{"formula": "ordered CuAlSe0.5S1.5 (20-1) surface", "sg": "C2, No. 5", "xc": "HSE06, with the vacuum from r2SCAN+rVV10", "surface ionisation energy by HSE06 [eV]": 6.18, "surface electron affinity by HSE06 at the most stable face [eV]": 3.31}